Hf3Co2Ni2Si5 (space group Pmm2); MACE-MPA-0 (machine-learned potential); mean atomic volume: 15.4 Å³ per atom